DFT results

* RbSiH (P21/m): r²SCAN+rVV10 energy above hull 41 meV/atom, cohesive energy 2.82 eV/atom, density 2.68 g/cm³
* VSe2 (P2_1/m): r²SCAN+rVV10 nearest neighbours (V–Se) 2.46 Å